Simulation summary

Crystal, Symmetry, System, Theory, Remark, Result, measured
Ca4LaO(BO3)3, Cm, holes, HSE06 with spin–orbit coupling, -, Seebeck coefficient at 900 K (doping 1e+18 per cm³) 742 μV/K; Seebeck coefficient at 900 K (doping 1e+19 per cm³) 544 μV/K; Seebeck coefficient at 900 K (doping 1e+20 per cm³) 347 μV/K; Seebeck coefficient at 900 K (doping 1e+21 per cm³) 157 μV/K, -
LiPrO2, P21/c, Pr vacancy (V_Pr), r2SCAN with HSE06 band edges, further charges may be stable, zero phonon line (electron capture at charge -2) 3.46 eV; relaxation energy (electron capture at charge -2) 1.27 eV; mean phonon energy (electron capture at charge -2) 42 meV; lower bound on the Huang Rhys factor (electron capture at charge -2) 29.9; classical barrier to nonradiative capture (electron capture at charge -2) 0.94 eV; emission peak if radiative (electron capture at charge -2) 2.19 eV, -
ZrMoS4, Pmmn, +2.4% [100] uniaxial strain, rVV10, without LO-TO splitting, highest zone-center phonon frequency 365 cm-1, -
Zr2SSeTe2, Pm, "sheet, number of layers: 2", rVV10, -, cleavage energy 0.41 J/m2, -
V3Co6Zn2Ga, Immm, -, PET-OMat-S (machine-learned potential), -, shear modulus (Hill average) 68.70 GPa; Young's modulus (Hill average) 184.3 GPa; highest zone-centre vibration of the computed cell 272.1 cm⁻¹; energy of mixing from VCo2Ga and VCo2Zn in the Fm-3m structure 3.799 meV/atom; Poisson's ratio (Hill average) 0.341; longitudinal speed of sound in a polycrystal 5.858 km/s, -
In2SnSe, I-42d, calculated at 600 K, r2SCAN+rVV10, -, lattice thermal conductivity 1.7 W/(m K); isotopically pure lattice thermal conductivity 1.7 W/(m K); lattice thermal conductivity in 100 nm grains 1.1 W/(m K); lattice thermal diffusivity 1.4 mm²/s; isochoric heat capacity 1.26 MJ/(m³ K); heat capacity weighted anharmonic linewidth percent of frequency 5.1, -
Cs2Ge2S5, C2/c, -, r2SCAN+rVV10, -, rms displacement along one axis at 0 K (Cs) 0.052 Å; rms displacement along one axis at 0 K (Ge) 0.046 Å; rms displacement along one axis at 0 K (S) 0.062 Å, -
Sr2AgN, R-3m, -, r2SCAN+rVV10, -, shear modulus 22.8 GPa; Young's modulus 57.9 GPa; Poisson ratio 0.27; density 5.04 g/cm³; hydrostatic bulk modulus 41.9 GPa; universal anisotropy index 0.71, -
Y2MnAuC, P4/mmm, -, r2SCAN meta-GGA, -, mean Bader charge (Y) 1.76 e; mean Bader charge (Mn) 0.44 e; mean Bader charge (Au) -1.91 e; mean Bader charge (C) -2.04 e, -
La4As3O4, Amm2, -, r2SCAN meta-GGA, -, states at the Fermi level 0.074 per eV per atom, -
VCrAs4, Cm, -, r2SCAN meta-GGA, -, shear modulus 82.4 GPa; Young's modulus 192 GPa; Poisson ratio 0.16; density 6.90 g/cm³; hydrostatic bulk modulus 94.7 GPa; universal anisotropy index 0.22, -
Fe3Ir3Si2, R3m, 193Ir Mössbauer spectrum, r2SCAN meta-GGA, -, mean isomer shift against Ir metal -0.33 mm/s, -
ScRhCuSi2, F222, -, HSE06 hybrid DFT, -, calculated band gap 0.00 eV, -
Ba3Au3Sn, C2/m, -, r2SCAN meta-GGA, -, states at the Fermi level 0.52 per eV per atom, -
MoRh2, I4/mmm, -, HSE06 hybrid DFT, -, density of states within about 0.2 eV of the Fermi level 0.510 states/eV per atom; mean Fermi velocity 7.453 10⁵ m/s; shear modulus (Hill average) 150.6 GPa; Young's modulus (Hill average) 384.4 GPa; elastic constant C11 552.4 GPa; elastic constant C12 130.3 GPa, -
CdI2, P-3m1, calculated at 300 K, r2SCAN+rVV10, -, lattice thermal conductivity 0.96 W/(m K); isotopically pure lattice thermal conductivity 0.96 W/(m K); lattice thermal conductivity in 100 nm grains 0.81 W/(m K); lattice thermal diffusivity 0.84 mm²/s; isochoric heat capacity 1.14 MJ/(m³ K); heat capacity weighted anharmonic linewidth percent of frequency 6.4, -
FeMo3O6, Pc, -, r2SCAN+U, -, net magnetic moment 0.20 μB/atom, -
Hg3Zn5S5Se3, P3m1, "under biaxial strain of +2.4% in the (0001) plane, other dimensions fixed", r2SCAN meta-GGA, -, lowest optical phonon at the zone centre (negative if imaginary) 15.06 cm⁻¹, -
FeH2P3O10, P21/c, -, r2SCAN+U, -, distance to the next valence band of its spin 0.00 eV, -
Cu3Au-type NbIr3(111) deposited on cubic LuMg(111), -, -, r2SCAN+rVV10, -, work of separation 4.04 J/m²; shortest distance across 2.71 Å; contact potential 2.50 eV, -
zinc-blende InSb, F-43m, -, QSGW with the vertex, -, band gap by QSGW with the vertex 0.31 eV; least direct gap by QSGW with the vertex 0.31 eV, "band gap 0.17 eV (ZnS type, 298 K)"
NiAs-type MgS, -, -, evGW0, -, calculated band gap 5.58 eV, -
Cd4SeS3, R3m, holes, r2SCAN with spin–orbit coupling, -, highest power factor over relaxation time (300 K) 3.3 ×10¹⁰ W/(m K² s); highest power factor over relaxation time (600 K) 9.9 ×10¹⁰ W/(m K² s); highest power factor over relaxation time (900 K) 20 ×10¹⁰ W/(m K² s), -
spinel CdIn2O4, Fd-3m, -, HSEsol, -, calculated band gap 2.56 eV, -
SrCa2Mg2, P21/m, -, r2SCAN meta-GGA, -, elastic constant (C44) 2.6 GPa; elastic constant (C55) 19.0 GPa; elastic constant (C66) 18.9 GPa; elastic constant (C15) 0.1 GPa; elastic constant (C25) 0.0 GPa; elastic constant (C35) -0.2 GPa, -
Mg14CdZnO16, P4/mmm, -, r2SCAN meta-GGA, -, highest polar longitudinal frequency 709 cm-1, -
cubic AcH2(111) deposited on tetragonal TiSb2(112), -, -, r2SCAN+rVV10, -, work of separation 1.44 J/m²; shortest distance across 3.00 Å; contact potential -2.20 eV, -
SbAsN6, R3, -, r2SCAN meta-GGA, -, lattice constant a 7.049 Å; lattice constant c 6.568 Å; density 4.948 g/cm³; mean distance to the nearest neighbour 1.580 Å; shortest distance from Sb to its first shell of neighbours 2.160 Å; longest distance from Sb to its first shell of neighbours 2.160 Å, -
Ba2ZnAl, Imm2, (100) in-plane biaxial strain of -0.75%, HSE06 hybrid DFT, -, "mean in-plane stress, positive in tension -0.459 GPa", -
cobalt containing dissolved platinum at 900 kelvin, -, -, r2SCAN meta-GGA, -, free energy of segregation to grain boundaries -0.499 eV; segregation energy at the deepest site -0.947 eV; volume added per dissolved atom 5.607 Å³, -
WMoVC3, P-6, -, HSE06 hybrid DFT, -, calculated band gap 0.00 eV, -
"a-Al2O3–Y2O3 (94 mol% Al2O3, 6 mol% Y2O3)", -, -, r2SCAN with HSE06's shift, a learned potential made the glass, calculated Tauc gap 5.724 eV; refractive index at 633 nm 1.697, -